Calculations on monoclinic Fe(SeO4)F (space group C2/c, No. 15) (at T = 300 K) with r2SCAN+U yield a lattice thermal conductivity within one 100 nm grain (a) of 3.7 W/(m K), a lattice thermal conductivity within one 100 nm grain (b) of 1.6 W/(m K) and a lattice thermal conductivity within one 100 nm grain (c) of 3.8 W/(m K).
Calculations on Mg3BN3 (space group P63/m) (at 600 K) with r2SCAN meta-GGA yield a lattice thermal conductivity within one 100 nm grain (a) of 5.2 W/(m K), a lattice thermal conductivity within one 100 nm grain (b) of 5.2 W/(m K) and a lattice thermal conductivity within one 100 nm grain (c) of 4.7 W/(m K).
Calculations on Ca2Al2O5 (space group Fmmm) (at 600 K) with r2SCAN meta-GGA yield a lattice thermal conductivity within one 100 nm grain (a) of 3.0 W/(m K), a lattice thermal conductivity within one 100 nm grain (b) of 2.5 W/(m K) and a lattice thermal conductivity within one 100 nm grain (c) of 2.9 W/(m K).
With r2SCAN meta-GGA, we obtain for orthorhombic Li4TiO4 (space group Cmcm, No. 63) (at T = 600 K) a lattice thermal conductivity within one 100 nm grain (a) of 4.2 W/(m K), a lattice thermal conductivity within one 100 nm grain (b) of 3.5 W/(m K) and a lattice thermal conductivity within one 100 nm grain (c) of 4.7 W/(m K).
With r2SCAN+U, we obtain for monoclinic Fe3O2(PO4)2 (space group P21/c, No. 14) (at T = 600 K) a lattice thermal conductivity within one 100 nm grain (a) of 1.6 W/(m K), a lattice thermal conductivity within one 100 nm grain (b) of 1.9 W/(m K) and a lattice thermal conductivity within one 100 nm grain (c) of 1.6 W/(m K).
With r2SCAN meta-GGA, we obtain for orthorhombic CdSeO3 (space group Pnma, No. 62) (at T = 300 K) a lattice thermal conductivity within one 100 nm grain (a) of 2.3 W/(m K), a lattice thermal conductivity within one 100 nm grain (b) of 3.1 W/(m K) and a lattice thermal conductivity within one 100 nm grain (c) of 3.4 W/(m K).
Calculations on monoclinic AsP3 (space group Cm, No. 8) (at T = 300 K) with r2SCAN+rVV10 yield a lattice thermal conductivity within one 100 nm grain (a) of 4.8 W/(m K), a lattice thermal conductivity within one 100 nm grain (b) of 26 W/(m K) and a lattice thermal conductivity within one 100 nm grain (c) of 14 W/(m K).
With r2SCAN meta-GGA, we obtain for rhombohedral BiSc(BO3)2 (space group R-3, No. 148) (at T = 600 K) a lattice thermal conductivity within one 100 nm grain (a) of 2.6 W/(m K), a lattice thermal conductivity within one 100 nm grain (b) of 2.6 W/(m K) and a lattice thermal conductivity within one 100 nm grain (c) of 1.8 W/(m K).
Calculations on Pt2SeS3 (space group C2/m) (at 600 K) with r2SCAN+rVV10 yield a lattice thermal conductivity within one 100 nm grain (a) of 8.3 W/(m K), a lattice thermal conductivity within one 100 nm grain (b) of 24 W/(m K) and a lattice thermal conductivity within one 100 nm grain (c) of 18 W/(m K).
Calculations on trigonal BaSb2O6 (space group P-31m, No. 162) (at T = 600 K) with r2SCAN meta-GGA yield a lattice thermal conductivity within one 100 nm grain (a) of 4.3 W/(m K), a lattice thermal conductivity within one 100 nm grain (b) of 4.3 W/(m K) and a lattice thermal conductivity within one 100 nm grain (c) of 1.5 W/(m K).
With r2SCAN+rVV10, we obtain for monoclinic InSbSe (space group Pm, No. 6) (at T = 600 K) a lattice thermal conductivity within one 100 nm grain (a) of 0.67 W/(m K), a lattice thermal conductivity within one 100 nm grain (b) of 2.3 W/(m K) and a lattice thermal conductivity within one 100 nm grain (c) of 0.35 W/(m K).
With r2SCAN meta-GGA, we obtain for tetragonal HoPS4 (space group I41/acd, No. 142) (at T = 300 K) a lattice thermal conductivity within one 100 nm grain (a) of 0.90 W/(m K), a lattice thermal conductivity within one 100 nm grain (b) of 0.90 W/(m K) and a lattice thermal conductivity within one 100 nm grain (c) of 1.0 W/(m K).
Calculations on h-BN (space group P63/mmc) (at 300 K) with r2SCAN+rVV10 yield a lattice thermal conductivity within one 100 nm grain (a) of 160 W/(m K), a lattice thermal conductivity within one 100 nm grain (b) of 160 W/(m K) and a lattice thermal conductivity within one 100 nm grain (c) of 4.8 W/(m K).
Calculations on monoclinic LaYO2Se (space group P21/m, No. 11) (at T = 300 K) with r2SCAN meta-GGA yield a lattice thermal conductivity within one 100 nm grain (a) of 2.3 W/(m K), a lattice thermal conductivity within one 100 nm grain (b) of 6.5 W/(m K) and a lattice thermal conductivity within one 100 nm grain (c) of 3.5 W/(m K).
Calculations on CuGa5Te8 (space group P-42m) (at 600 K) with r2SCAN+rVV10 yield a lattice thermal conductivity within one 100 nm grain (a) of 1.8 W/(m K), a lattice thermal conductivity within one 100 nm grain (b) of 1.8 W/(m K) and a lattice thermal conductivity within one 100 nm grain (c) of 1.2 W/(m K).
Calculations on rhombohedral GaRhF6 (space group R-3, No. 148) (at T = 300 K) with r2SCAN meta-GGA yield a lattice thermal conductivity within one 100 nm grain (a) of 9.7 W/(m K), a lattice thermal conductivity within one 100 nm grain (b) of 9.7 W/(m K) and a lattice thermal conductivity within one 100 nm grain (c) of 14 W/(m K).
Calculations on tetragonal NaLi3GeO4 (space group I41/a, No. 88) (at T = 300 K) with r2SCAN meta-GGA yield a lattice thermal conductivity within one 100 nm grain (a) of 1.6 W/(m K), a lattice thermal conductivity within one 100 nm grain (b) of 1.6 W/(m K) and a lattice thermal conductivity within one 100 nm grain (c) of 1.8 W/(m K).
With r2SCAN meta-GGA, we obtain for melilite-type Y2Be2GeO7 (at T = 600 K) a lattice thermal conductivity within one 100 nm grain (a) of 2.4 W/(m K), a lattice thermal conductivity within one 100 nm grain (b) of 2.4 W/(m K) and a lattice thermal conductivity within one 100 nm grain (c) of 2.3 W/(m K).
Calculations on monoclinic BeAs2 (space group P21/c, No. 14) (at T = 600 K) with r2SCAN meta-GGA yield a lattice thermal conductivity within one 100 nm grain (a) of 4.9 W/(m K), a lattice thermal conductivity within one 100 nm grain (b) of 6.5 W/(m K) and a lattice thermal conductivity within one 100 nm grain (c) of 11 W/(m K).
Calculations on rhombohedral RuSiP3O11 (space group R-3c, No. 167) (at T = 600 K) with r2SCAN meta-GGA yield a lattice thermal conductivity within one 100 nm grain (a) of 2.2 W/(m K), a lattice thermal conductivity within one 100 nm grain (b) of 2.2 W/(m K) and a lattice thermal conductivity within one 100 nm grain (c) of 2.5 W/(m K).
Calculations on orthorhombic B (space group Pnnm, No. 58) (at T = 300 K) with r2SCAN meta-GGA yield a lattice thermal conductivity within one 100 nm grain (a) of 19 W/(m K), a lattice thermal conductivity within one 100 nm grain (b) of 15 W/(m K) and a lattice thermal conductivity within one 100 nm grain (c) of 12 W/(m K).
With r2SCAN+rVV10, we obtain for trigonal WTeSe (space group P-3m1, No. 164) (at T = 300 K) a lattice thermal conductivity within one 100 nm grain (a) of 17 W/(m K), a lattice thermal conductivity within one 100 nm grain (b) of 17 W/(m K) and a lattice thermal conductivity within one 100 nm grain (c) of 0.35 W/(m K).
Calculations on chalcopyrite BeSiN2 (at T = 300 K) with r2SCAN meta-GGA yield a lattice thermal conductivity within one 100 nm grain (a) of 66 W/(m K), a lattice thermal conductivity within one 100 nm grain (b) of 66 W/(m K) and a lattice thermal conductivity within one 100 nm grain (c) of 74 W/(m K).
With r2SCAN meta-GGA, we obtain for monoclinic PrNbO4 (at T = 300 K) a lattice thermal conductivity within one 100 nm grain (a) of 3.1 W/(m K), a lattice thermal conductivity within one 100 nm grain (b) of 2.4 W/(m K) and a lattice thermal conductivity within one 100 nm grain (c) of 3.5 W/(m K).
With r2SCAN meta-GGA, we obtain for monoclinic YP5 (space group P21/m, No. 11) (at T = 300 K) a lattice thermal conductivity within one 100 nm grain (a) of 4.1 W/(m K), a lattice thermal conductivity within one 100 nm grain (b) of 6.8 W/(m K) and a lattice thermal conductivity within one 100 nm grain (c) of 5.7 W/(m K).
Calculations on orthorhombic Ba2ScInS5 (space group Cmc21, No. 36) (at T = 300 K) with r2SCAN+rVV10 yield a lattice thermal conductivity within one 100 nm grain (a) of 2.5 W/(m K), a lattice thermal conductivity within one 100 nm grain (b) of 0.88 W/(m K) and a lattice thermal conductivity within one 100 nm grain (c) of 1.2 W/(m K).
With r2SCAN+rVV10, we obtain for monoclinic CrPSe2S2 (space group C2/m, No. 12) (at T = 300 K) a lattice thermal conductivity within one 100 nm grain (a) of 6.2 W/(m K), a lattice thermal conductivity within one 100 nm grain (b) of 4.8 W/(m K) and a lattice thermal conductivity within one 100 nm grain (c) of 0.82 W/(m K).
Calculations on monoclinic Ca2MgMnSe4 (space group P2/m, No. 10) (at T = 600 K) with r2SCAN meta-GGA yield a lattice thermal conductivity within one 100 nm grain (a) of 1.4 W/(m K), a lattice thermal conductivity within one 100 nm grain (b) of 1.4 W/(m K) and a lattice thermal conductivity within one 100 nm grain (c) of 1.4 W/(m K).
With r2SCAN+rVV10, we obtain for tetragonal KMgSb (space group P4/nmm, No. 129) (at T = 600 K) a lattice thermal conductivity within one 100 nm grain (a) of 2.0 W/(m K), a lattice thermal conductivity within one 100 nm grain (b) of 2.0 W/(m K) and a lattice thermal conductivity within one 100 nm grain (c) of 0.72 W/(m K).
With r2SCAN+U, we obtain for NiV(PO4)2 (space group P21/m) (at 600 K) a lattice thermal conductivity within one 100 nm grain (a) of 4.1 W/(m K), a lattice thermal conductivity within one 100 nm grain (b) of 3.5 W/(m K) and a lattice thermal conductivity within one 100 nm grain (c) of 3.5 W/(m K).
Calculations on orthorhombic BaY2GeN4 (space group Cmcm, No. 63) (at T = 300 K) with r2SCAN meta-GGA yield a lattice thermal conductivity within one 100 nm grain (a) of 6.6 W/(m K), a lattice thermal conductivity within one 100 nm grain (b) of 3.6 W/(m K) and a lattice thermal conductivity within one 100 nm grain (c) of 4.0 W/(m K).
With r2SCAN+rVV10, we obtain for hexagonal AcCl3 (space group P63/m, No. 176) (at T = 300 K) a lattice thermal conductivity within one 100 nm grain (a) of 1.4 W/(m K), a lattice thermal conductivity within one 100 nm grain (b) of 1.4 W/(m K) and a lattice thermal conductivity within one 100 nm grain (c) of 2.8 W/(m K).